Calculations on the 121Sb Mössbauer spectrum of Cs3SbS3 in P213 with r2SCAN+rVV10 yield an isomer shift against InSb (Sb) of -1.86 mm/s, a quadrupole coupling (Sb) of 11.52 mm/s, a field gradient Vzz (Sb) of -26.3 ×10²¹ V/m² and a field gradient's asymmetry (Sb) of 0.00.